Simulation summary

- Cu2Ba in Fd-3m: PBE volume of the unit cell 519.8 Å³, number of atoms in the cell 24
- CuSr2SbI2 in R3m: r²SCAN+rVV10 unit cell volume (hexagonal axes) 625.5 Å³, number of formula units Z 3
- Al9NbTaMo in Fmm2: GAM cell volume V (48 atoms) 730.3 Å³
- BaThSb2 in R-3m: r²SCAN+rVV10 volume of the conventional unit cell (hexagonal axes) 449.8 Å³, number of formula units Z 3, volume per atom 37.48 Å³
- NbSbO4 in Pna21: r²SCAN0 unit-cell volume (24 atoms) 321.4 Å³
- Sc3CaN in Pm-3m: SCAN volume of the conventional unit cell 103.0 Å³, number of formula units Z 1, volume per atom 20.60 Å³
- PdNi2S4 in Cmmm: HSE06 unit-cell volume 217.3 Å³, number of atoms in the cell 14
- Au2SrO2 in I4_1/amd: r2SCAN cell volume (Z = 4) 350.4 Å³, volume per atom 17.52 Å³
- PSCl in P21/c: HSE06+D3 conventional cell volume (12 atoms) 291.7 Å³
- Li2BaSiO4 in I-42m: MACE-MPA-0 (machine-learned potential) volume of the unit cell (16 atoms) 204.8 Å³, volume per atom 12.80 Å³
- Sn2Si3O10 in C2: MACE-MPA-0 (machine-learned potential) unit cell volume 795.5 Å³, number of formula units Z 2
- Ga3Al3AsP5 in Cm: PBEsol unit cell volume 496.6 Å³, number of formula units Z 2, volume per atom 20.69 Å³